We ran DFT-PBE on Eu4O3Br2 (P-3m1) and found that its conventional cell volume is 201.1 Å³ and its number of atoms in the cell is 9.
When ordered HgS0.5Se0.5 (No. 156) is calculated with MACE-MPA-0 (machine-learned potential), the cell volume V (4 atoms) is 116.3 Å³ and the volume per atom is 29.06 Å³.
We ran DFT-PBEsol on MgCuSn (No. 216) and found that its unit cell volume (Z = 4) is 233.2 Å³.
When KSbIF3 (No. 2) is calculated with DFT-r2SCAN, the unit-cell volume (12 atoms) is 273.5 Å³ and the volume per atom is 22.79 Å³.
When K2NaIrBr6 (No. 12) is calculated with PET-MAD-S 1.6 (machine-learned potential), the cell volume V is 649.1 Å³ and the number of formula units Z is 2.
We ran DFT-PBEsol on TlCuTiSe3 (No. 11) and found that its volume of the conventional unit cell (Z = 2) is 264.1 Å³.
We ran DFT-r2SCAN on CuInZrS3 (No. 62) and found that its unit-cell volume is 529.0 Å³ and its number of atoms in the cell is 24.
When LaCo2B2 (No. 139) is calculated with DFT (LDA), the volume of the unit cell (Z = 2) is 125.4 Å³.
When HfTa3Pt4Si4 (Pm) is calculated with DFT-PBEsol, the volume of the conventional unit cell (12 atoms) is 181.2 Å³ and the volume per atom is 15.10 Å³.
We ran DFT-r2SCAN on Gd3Ru2Si3 (No. 63) and found that its cell volume V (32 atoms) is 628.8 Å³.
We ran PET-OMat-S (machine-learned potential) on CoNiSi (P3m1) and found that its cell volume is 64.50 Å³, its number of atoms in the cell is 6 and its volume per atom is 10.75 Å³.
We ran DFT-PBEsol on tetragonal WSi2 (No. 139) and found that its unit cell volume (Z = 2) is 80.09 Å³.